Simulation summary

crystal  symmetry  method  result
CsK2OI  P4/mmm  r2SCAN+rVV10  cell volume V (Z = 1) 164.2 Å³
β-Sn  I41/amd  PBEsol  conventional cell volume (4 atoms) 107.5 Å³; volume per atom 26.88 Å³
CN4Ti2W3  P3m1  PET-OMat-S (machine-learned potential)  volume of the conventional unit cell 102.0 Å³; number of atoms in the cell 10
NSnSr  P4/nmm  HSE06  volume of the conventional unit cell (6 atoms) 126.0 Å³; volume per atom 21.00 Å³
AuIn  P21/m  rev-vdW-DF2  volume of the unit cell (Z = 2) 85.35 Å³; volume per atom 21.34 Å³
BIn3P3Sb  Amm2  r2SCAN  unit cell volume 380.2 Å³; number of atoms in the cell 16
FeMnNi5Pd  P4/mmm  PET-OMat-S (machine-learned potential)  unit cell volume 94.07 Å³; number of formula units Z 1; volume per atom 11.76 Å³
F3HNa4  Pm-3m  r2SCAN  unit cell volume 99.29 Å³; number of formula units Z 1